First-principles data

Formula, Symmetry, System, Functional, Remark, Result
HfTi2Mn8Zn, #8, -, r2SCAN, -, maximum local magnetic moment 3.19 μB; magnetic polarization J 0.00 T; absolute value of the spin polarization at EF 0.00 %
MgO, Fm-3m, F on O's site next to Sc on Mg's site, HSE06, -, "binding energy (Fermi level at the valence band maximum, energy cost of separating the pair) -0.72 eV; binding energy (Fermi level in the middle of the gap, energy cost of separating the pair) -0.72 eV; binding energy (Fermi level at the conduction band minimum, energy cost of separating the pair) 0.18 eV; binding energy (neutral defects, energy cost of separating the pair) 0.18 eV"
LiSi2BO6, Ibam, -, HSE06, -, computed E_gap 7.2 eV
Pb5O4, P4/nmm, -, r2SCAN+rVV10, -, atomic volume 21 Å^3/atom
Hg2Mg4SeTe5, #156, -, r2SCAN, without LO-TO splitting, highest optical phonon frequency at Γ 300 1/cm
Zr5Te4, #87, at 300 K, r2SCAN, -, size of cubic forces relative to harmonic forces in per cent for classical thermal motion 16; four-phonon percentage of the total scattering rate of heat-carrying phonons 3; wave-like tunneling share of κL in percent 2
YV0.25Mn0.75O3, #62, random-alloy phase, r2SCAN+U, -, mean V–O NN distance 2.02 Å; mean Mn–O NN distance 2.03 Å
Pd2AgZn, #225, at 8 GPa, PET-OMAD-S (machine-learned potential), -, lowest optical-branch frequency at the BZ center (negative for an imaginary mode) 163.9 1/cm
BaSrCa2Te4, P2/m, -, r2SCAN+rVV10, -, Ba 5p orbital occupancy per atom 6.0; normalized first moment of the occupied Ba 5p projected density of states about the VBM -12.68 eV; Te 5s orbital occupancy per atom 1.8; normalized first moment of the occupied Te 5s projected density of states about the VBM -9.80 eV; Te 5p orbital occupancy per atom 5.4; normalized first moment of the occupied Te 5p projected density of states about the VBM -1.41 eV
Sr2ScGeS5, Cmc21, -, r2SCAN, -, formation energy per atom -1.8 eV per atom
MgCdTe2, #38, -, r2SCAN and r2SCAN+rVV10, -, na 2.502; refractive index for polarisation parallel to the b-axis 2.442; refractive index for light polarized along the c axis 2.362
Er2Mo3Si4, #14, -, r2SCAN, -, "colour parameter L* 75; a* coordinate in CIELAB color space 0.00; CIELAB yellow-blue coordinate b* 1; CIE 1976 a,b chroma 1"
Mn2ScSe3, C2/m, -, r2SCAN + spin-orbit coupling, -, magneto-crystalline anisotropy energy density K_MCA 0.094 MJ/m³; MCA energy 0.035 meV per magnetic atom
Li2O2 (dilithium peroxide), #189, free holes, HSE06 + spin-orbit coupling, -, absolute Seebeck coefficient S(T = 600 K) at doping level N = 1e+18 cm⁻³ 756 μV/K; absolute Seebeck coefficient S(T = 600 K) at doping level N = 1e+19 cm⁻³ 558 μV/K; absolute Seebeck coefficient S(T = 600 K) at doping level N = 1e+20 cm⁻³ 361 μV/K; absolute Seebeck coefficient S(T = 600 K) at doping level N = 1e+21 cm⁻³ 176 μV/K
Y3AlO6, #36, Al self-interstitial, r2SCAN with HSE06 band edges, further charges may be stable, no. of unpaired electrons for defect charge +3 0.00; no. of unpaired electrons for defect charge +1 0.00; no. of unpaired electrons for defect charge 0 1; no. of unpaired electrons for defect charge -1 0.00
RuRhPt6, #12, -, r2SCAN, -, single-crystal elastic constant C44 120 GPa; single-crystal elastic constant C55 84.0 GPa; single-crystal elastic constant C66 114 GPa; single-crystal elastic constant C15 -24.7 GPa; single-crystal elastic constant C25 -4.0 GPa; single-crystal elastic constant C35 17.9 GPa